First-principles data

## Mg4SSe3 (space group #221), P = 6 GPa
PET-OMAD-S (machine-learned potential) results
mean lattice thermal conductivity at 300 K: 15.63 W/(m K)
mean lattice thermal conductivity at 300 K with a single isotope of each element: 16.20 W/(m K)

## aluminum monotelluride (space group #160)
PET-MAD-S 1.6+D3(BJ) (machine-learned potential) results
mean lattice thermal conductivity at 300 K: 19.24 W/(m K)
lattice thermal conductivity across the c axis at 300 K: 27.88 W/(m K)
lattice thermal conductivity along the c axis at 300 K: 1.959 W/(m K)
mean lattice thermal conductivity at 300 K with a single isotope of each element: 21.87 W/(m K)

## Mg3ZnO4 (space group P-43m)
r2SCAN results
mean lattice thermal conductivity at 300 K: 42.25 W/(m K)
mean lattice thermal conductivity at 300 K with a single isotope of each element: 45.95 W/(m K)